Computed values

Compound  Space group  Theory  Result
LaIrPN  No. 129  DFT (r2SCAN)  calculated band gap with spin-orbit coupling 0.00 eV
Cu2SiO4  P2/c  DFT (r2SCAN)  calculated least direct gap 1.19 eV
Ba2SbO2Se2  No. 139  DFT (r2SCAN)  elastic constant (C11) 124 GPa; elastic constant (C12) 68.1 GPa; elastic constant (C13) 20.5 GPa; elastic constant (C33) 75.0 GPa; elastic constant (C44) 16.6 GPa; elastic constant (C66) 70.9 GPa
TiRh5  No. 65  DFT (r2SCAN)  width of hyperbolic range 0.00 eV; mean interband ε2 from 800 to 2500 nm 80